Calculated properties

YRhInAl4 [P4/mmm] / r²SCAN / bulk resistivity times mean free path along the axis where the product is largest 33.8 ×10⁻¹⁶ Ω m²
NiPdSi2 [Pmc21] / r²SCAN / bulk resistivity times mean free path along the axis where the product is largest 19.7 ×10⁻¹⁶ Ω m²
Sc4Pd5Al [P4/mmm] / r²SCAN / bulk resistivity times mean free path along the axis where the product is largest 17.5 ×10⁻¹⁶ Ω m²
HfRh [Immm] / r²SCAN / bulk resistivity times mean free path along the axis where the product is largest 34.9 ×10⁻¹⁶ Ω m²
Zr5InPb3 [P63/mcm] / r²SCAN / bulk resistivity times mean free path along the axis where the product is largest 37.7 ×10⁻¹⁶ Ω m²
Ba2LaTe3 [C2/m] / r2SCAN+rVV10 / bulk resistivity times mean free path along the axis where the product is largest 38.8 ×10⁻¹⁶ Ω m²
orthorhombic Ni4B3 / r²SCAN / bulk resistivity times mean free path along the axis where the product is largest 22.6 ×10⁻¹⁶ Ω m²
Sc4FeIr3 [I4/mmm] / r²SCAN / bulk resistivity times mean free path along the axis where the product is largest 27.0 ×10⁻¹⁶ Ω m²
Ca2Ag6Al3 [R-3c] / r²SCAN / bulk resistivity times mean free path along the axis where the product is largest 23.7 ×10⁻¹⁶ Ω m²
Zr4FeRh3 [P4/mmm] / r²SCAN / bulk resistivity times mean free path along the axis where the product is largest 61.9 ×10⁻¹⁶ Ω m²
MgCu5Ga2 [P4/mmm] / r²SCAN / bulk resistivity times mean free path along the axis where the product is largest 11.0 ×10⁻¹⁶ Ω m²
Ta5Co4P4 [I4/m] / r²SCAN / bulk resistivity times mean free path along the axis where the product is largest 31.6 ×10⁻¹⁶ Ω m²